Calculated properties

With r²SCAN, we obtain for Ag$_4$VO$_4$Cl in P4/nmm a density of 5.47 g/cm³, an energy above competing phases of 126 meV/atom and a cohesive energy of 3.89 eV/atom.